Task: estimate the r2SCAN result for Li5Sr2Ag5 (space group Pmmm).
Answer: colour CIELAB (L*) 92, colour CIELAB (a*) -1, colour CIELAB (b*) 3 and colour CIELAB (C*) 3

Q: What does r2SCAN+rVV10 give for fcc Cu (110) deposited on t-HfO2 (100), coincidence cell 2?
A: The shortest distance across is 1.98 Å and the interface dipole is 1.54 eV.

Q: What does HSE06 give for Ba2CuO2F2 (space group I4/mmm)?
A: The theoretical band gap is 0.00 eV.

Task: estimate the r2SCAN with HSE06 band edges result for a Li atom occupying a Sr lattice site (Li_{Sr}) in SrAs2O6 (space group P-31m).
Answer: transition level above valence band (0/-1) 1.54 eV and transition level below conduction band (0/-1) 4.05 eV

Q: What does rVV10 give for TiPt2Se5Te (space group Cm) (under an applied pressure of 6 GPa)?
A: The density of states within about 0.2 eV of the Fermi level is 0.227 states/eV per atom.

Task: estimate the r2SCAN+rVV10 result for Tl2CeBiSe4 (space group P2/m).
Answer: magnetisation 0.048 T

Q: What does r2SCAN give for the (100) A15 Mo3Sn surface (space group Pm-3n) (top layer Mo2Sn, then Mo)?
A: The work function is 4.49 eV.

Task: estimate the RPBE result for MoIn4 (space group Im-3m) (compare: elements).
Answer: volume in RPBE 27.12 Å³ per atom and formation energy in RPBE 0.039 eV per atom

Q: What does HSE06 give for the (11-1) surface of K2RuCl6 (space group C2/m) (ending in KCl2 over Cl, from the bulk band edges)?
A: The surface electron affinity is 5.13 eV.

Task: estimate the r2SCAN + SOC result for PdAu2F6 (space group P-1) (remark: The undoped crystal's own electrons and holes change the coefficient by 10 μV/K or more up to 10²⁰ per cm³ at 600 K and up to 10²¹ at 900 K, and the second set's often at heavier doping and lower temperature too. Those values, of which some even have their sign reversed, hang on the gap, and on giving electrons and holes the same relaxation time. r2SCAN usually makes a gap too narrow. HSE06 gives these bands a gap of 1.90 eV; The holes are so heavy that they may hop rather than move in bands, which the calculation assumes).
Answer: undoped Seebeck coefficient (best conducting, 300 K) -822 μV/K, undoped Seebeck coefficient (best conducting, 600 K) -496 μV/K, undoped Seebeck coefficient (best conducting, 900 K) -366 μV/K, undoped Seebeck coefficient (second, 300 K) -140 μV/K, undoped Seebeck coefficient (second, 600 K) -258 μV/K and undoped Seebeck coefficient (second, 900 K) -256 μV/K

Task: estimate the r2SCAN + SOC result for p-type carriers in BaTaSe3 (space group P6_3/mmc) (remark: The undoped crystal's own electrons and holes change the coefficient by 10 μV/K or more up to 10²¹ per cm³ at 300 K, up to 10²¹ at 600 K and up to 10²¹ at 900 K, and the second set's often at heavier doping and lower temperature too. Those values, of which some even have their sign reversed, hang on the overlap, and on giving electrons and holes the same relaxation time. r2SCAN can close a real gap).
Answer: Seebeck coefficient at 300 K (doping 1e+18 per cm³) 3 μV/K, Seebeck coefficient at 300 K (doping 1e+19 per cm³) 3 μV/K, Seebeck coefficient at 300 K (doping 1e+20 per cm³) 2 μV/K and Seebeck coefficient at 300 K (doping 1e+21 per cm³) -3 μV/K

Task: estimate the TASK result for InGaTe2 (space group P3m1) (-1.2% biaxial strain parallel to (0001)).
Answer: theoretical band gap 1.24 eV

Q: What does WC give for Sc3GeN (space group Pm-3m) (under an applied pressure of 6 GPa)?
A: The density of states within about 0.2 eV of the Fermi level is 0.554 states/eV per atom.

Q: What does HSE06 give for MgCu2SiS4 (space group Pmn2_1) (-1% biaxial strain parallel to (001))?
A: The longest distance from Mg to its first shell of neighbours is 2.460 Å.

Task: estimate the r2SCAN+rVV10 result for Ag (100)/1L-WS2.
Answer: unrelaxed work of separation 0.677 J/m², spacing 2.678 Å and work function of the contact 4.353 eV

Q: What does r2SCAN give for Ce2AsON (space group P3m1)?
A: The volume is 18.5 Å³/atom.

Q: What does HSE06 give for Al on Mg's site in MgHgZn2Se4 (space group I-42m)?
A: The transition level above valence band (+1/0) is 1.96 eV and the transition level below conduction band (+1/0) is 0.02 eV.

Task: estimate the HSE06 result for rock-salt BaO (space group Fm-3m).
Answer: complexity factor of the electrons in HSE06 3.6, electron mass in HSE06, in the lightest direction 0.50 mₑ, electron mass in HSE06, in the heaviest direction 0.50 mₑ, assured complexity factor of the electrons in HSE06 3.6, assured density-of-states mass of the electrons in HSE06 1.16 mₑ and least vertical distance from the electrons' band to the next, near its edge, in HSE06, up to 5 eV 4.12 eV

Q: What does r2SCAN+rVV10 give for GaTeSe2 (space group P1)?
A: The shear modulus is 9.7 GPa, the Young's modulus is 24.7 GPa, the Poisson ratio is 0.27, the density is 4.95 g/cm³, the hydrostatic bulk modulus is 17.7 GPa and the universal anisotropy index is 1.9.

Task: estimate the r2SCAN result for MgHgCd2Se4 (space group I-42m).
Answer: refractive indices for light polarised (across c) 2.545 and refractive indices for light polarised (along c) 2.556

Task: estimate the r2SCAN result for a configurationally random alloy of Lu0.5Gd1.5O3 (space group Ia-3).
Answer: mean sizes of spin moments in atomic spheres (Gd) 6.85 μB

Q: What does r2SCAN give for CaIn15Sn4 (space group P4/mmm)?
A: The mean Bader basin volume (Ca) is 15.0 Å³, the mean Bader basin volume (In) is 26.8 Å³ and the mean Bader basin volume (Sn) is 28.9 Å³.

Task: estimate the PBEsol + SOC result for CaLaPt2 (space group Amm2).
Answer: electron phonon coupling lambda 0.28, three lowest branches share of lambda 35 %, superconducting temperature 0.00 K, superconducting temperature anisotropic 0.00 K, Sommerfeld coefficient with phonon enhancement 6.3 mJ/(K² mol of formula units) and states of both spins at Fermi level 0.52 per eV per atom

Q: What does r2SCAN give for SrIrGaAl3 (space group Pmma)?
A: The field gradient Vzz (Sr) is -5.08 ×10²¹ V/m², the field gradient's asymmetry (Sr) is 0.82, the quadrupole coupling size (Sr) is 37.5 MHz, the highest NQR line (Sr) is 5.89 MHz, the field gradient Vzz (Ga) is 1.22 ×10²¹ V/m² and the field gradient's asymmetry (Ga) is 0.58.